DFT results

formula  space group  system  theory  frequency below which heat is carried in 100 nm grains (50%) [cm-1]  frequency below which heat is carried in 100 nm grains (90%) [cm-1]
tetragonal MnInAlS4  I-4  calculated at 300 K  DFT (r2SCAN)  52  104
monoclinic La3YSc4O12  Pm  calculated at 300 K  DFT (r2SCAN)  69  286